| Compound | Symmetry | Case | Functional | Remark | Result | lab value |
|---|---|---|---|---|---|---|
| KTlNpCl6 | P-31c | - | r²SCAN+rVV10 | - | mean atomic volume 33.3 Å3/atom | - |
| KLaSi(CN2)4 | P21212 | - | r²SCAN | - | C11 51.3 GPa; C12 66.0 GPa; C13 17.6 GPa; C22 135 GPa; C23 33.6 GPa; C33 77.9 GPa | - |
| CsLiBr2 | Immm | - | GGA-PBEsol | - | ρ_calc 3.767 g/cm^3; ⟨d_NN⟩ 2.789 Å; cell parameter a 4.338 Å; b 7.566 Å; length of lattice vector c 16.10 Å; average distance d_avg from Cs to the 16 nearest atoms 4.022 Å | - |
| Sr3Sn2As4 | P21/c | - | r²SCAN+rVV10 | - | G-modulus 28.7 GPa; Young's modulus E 70.9 GPa; ν 0.23; ρ_calc 5.01 g/cm^3; hydrostatic bulk modulus 44.4 GPa; A_U 0.52 | - |
| B4 ZnO | - | complex of an aluminum dopant on a zinc site and a copper dopant on a zinc site | HSE | shallow levels aren't counted | highest stable charge state 1 e; lowest stable charge state q_min 0 e | - |
| ZnSnSb2(110) on AgInTe2(110) | - | - | r²SCAN+rVV10 | - | W_sep 1.02 J/m^2; shortest cross-interface distance d_min 2.70 Å; interfacial dipole shift -0.09 eV | - |
| α-Al2O3 | R-3c | complex of a magnesium dopant on an aluminum site and a silicon dopant on an aluminum site | HSE | some electrons of Mg_Al–Si_Al(-4) may be the host's own; some electrons of Si_Al(-3) may be the host's own | binding energy of the complex for Mg_{Al} (q = -1) + Si_{Al} (q = -3) ⇌ (Mg_{Al}–Si_{Al}) (q = -4) (energy released on pairing) -0.60 eV | - |
| Ba5Bi2O10 | Cc | hydrogen interstitial defect, at the chemical potentials of the host's decomposition phases | r²SCAN with HSE06 band edges | further charges may be stable | ΔE_f(q = +1) with the Fermi energy at the VBM -1.75 eV; ΔE_f(q = -1) with the Fermi energy at the VBM 2.42 eV | - |
| Sc2Ru3Co | R-3m | - | r²SCAN | - | longitudinal wave velocity of the polycrystalline aggregate 5.604 km/s; aggregate shear-wave velocity V_S 2.546 km/s; Debye characteristic temperature from elastic data 342.5 K | - |
| Ta2Si | I4/mcm | - | r²SCAN | - | ΔE_f -0.61 eV atom⁻¹ | formation enthalpy -125.5 kJ/mol (298 K) |
| Zr2Ti2C3 | C2/m | - | r²SCAN | - | mean imaginary dielectric constant ε₂ due to interband transitions at wavelengths of 800 to 2500 nm 19 | - |
| Ca4MgIn | C2/m | - | r²SCAN | - | absorption cross section per particle volume (C_abs/V) for a small sphere immersed in water, 400 to 700 nm 47 μm²/μm³; absorption cross section per particle volume (C_abs/V) for a small sphere immersed in water, 700 to 1350 nm 4.6 μm²/μm³ | - |
| RbPbCoCl5 | C2/c | - | r²SCAN+U+rVV10 shifted to the HSE06 gap | - | direct-transition absorption onset at α = 1 × 10⁴ cm⁻¹ 4.08 eV; calculated E_onset − E_g 0.08 eV; direct-transition absorption onset at α = 10 × 10⁴ cm⁻¹ 5.43 eV; absorption coefficient at 589 nm from direct transitions 0.00 per μm; ideal solar cell efficiency for a 0.5 μm thick absorber with direct absorption only 0.0 % | - |
| Pt3Si | C2/m | (11-1) surface, ending in Pt over PtSi | r²SCAN | - | Pt surface-atom displacement along the outward normal, referenced to the slab center -0.25 Å | - |
| Mg2InSbN4 | Pmn21 | temperature: 300, mass of: In, mass: 24.3 | Boltzmann equation in the hybrid HSE06, with In's mass set to 24.3 | - | relative coherence contribution to the lattice thermal conductivity at 300 K (BTE, HSE06, mass of one element modified) 0.33 %; Γ_4ph/Γ_total of heat-carrying modes (300 K, BTE, HSE06, modified mass for one element) 2.3 %; 50% heat accumulation mean free path Λ_50 at 300 K from the Boltzmann transport equation (HSE06, mass substitution on one element) 327.2 nm; a-axis lattice thermal conductivity at 300 K (BTE, HSE06, atomic mass of one element modified) 59.89 W/m·K; b-axis lattice thermal conductivity κ_lat at 300 K with mass substitution on one element (HSE06, phonon BTE) 45.01 W/m·K; lattice thermal conductivity along the c axis at 300 K (BTE, HSE06) with the atomic mass of one element altered 57.33 W/m·K | - |
| KUO3 | Pm-3m | - | r²SCAN+U | - | total magnetic moment per atom 0.00 μB per atom | - |
| Na3Ag3CoCl8 | R-3m | - | r²SCAN+U | - | energy above the hull (EAH) 12 meV atom⁻¹; ρ_calc 3.59 g/cm^3 | - |
| TlCd(NO2)3 | R3 | - | r²SCAN | - | C11 55.1 GPa; C12 28.2 GPa; C13 29.0 GPa; C33 48.9 GPa; C44 19.3 GPa; C14 5.4 GPa | - |
| amorphous SnO2 | - | Sn vacancy | HSE | this method failed its lab check; a learned potential made the glass; often metastable | SD of the (-2/-3) level above E_V over sites 0.37 eV; SD of the (-2/-4) level above E_V over sites 0.36 eV | - |
| Sc2PdGe | P21/m | - | r²SCAN | - | mean atomic volume 19.2 Å3/atom | - |
| Sn4SiGe3 | Pmm2 | - | r²SCAN | - | softest optical mode frequency at q = 0 (negative if unstable) 34.75 cm⁻¹ | - |
| Ni2Mo3O8 | P63mc | - | r²SCAN+U and HSE06 | - | static dielectric constant 11.4 | - |
| YMgTiS4 | Imma | - | r²SCAN | - | distance between the nearest magnesium and sulfur atoms 2.44 Å; distance between the nearest titanium and sulfur atoms 2.50 Å; distance between the nearest yttrium and sulfur atoms 2.70 Å | - |
| CuScHfSe4 | Imma | scandium on the copper site | r²SCAN with HSE06 band edges | further charges may be stable | (2+/1+) CTL above the VBM 0.57 eV; (2+/1+) CTL below the CBM 0.02 eV; (1+/0) CTL above the VBM 0.58 eV; (1+/0) CTL below the CBM 0.01 eV | - |
| TiGeO4 | Cmmm | - | HSE | - | mean atomic volume 9.8 Å3/atom | - |
| CoSb2-type IrN2 | - | absolute temperature 300 K | r²SCAN | - | κ_L,a 120 W/m·K; κ_L along b 160 W/m·K; phonon thermal conductivity parallel to c 130 W/m·K | - |
| BeCdGe2P4(1 0 3) surface | I-4 | - | r²SCAN | may be polar | surface energy 0.87 J/m^2 | - |
| Pd7Pt5 | Cm | - | r²SCAN | - | ρλ figure of merit along the worst transport axis 7.68 ×10⁻¹⁶ Ω m²; degree of spin polarization of the current 1 % | - |
| Ba2U2O7 | Imma | - | HSE | - | largest magnitude of the magnetisation integrated over one U-centred atomic sphere 0.89 μB | - |
| filled skutterudite BaOs4Sb12 | - | - | r²SCAN | - | mean atomic volume 24.4 Å3/atom | - |
| Hf2NbSe6 | C2/m | - | r²SCAN+rVV10 | - | partial DOS of Hf 5d states at E_F per eV and Hf atom 0.31; partial DOS of Nb 4d states at E_F per eV and Nb atom 1.56; partial DOS of Se 4p states at E_F per eV and Se atom 0.13 | - |
| CeFe4B4 | P42/n | - | r²SCAN | - | ⟨V_Bader⟩(Ce) 17.8 Å³; ⟨V_Bader⟩(Fe) 10.2 Å³; ⟨V_Bader⟩(B) 9.1 Å³ | - |